Computed values

DFT-r2SCAN run on B5O3N3 (Cc) finished: net magnetic moment = 0.00 μB/formula unit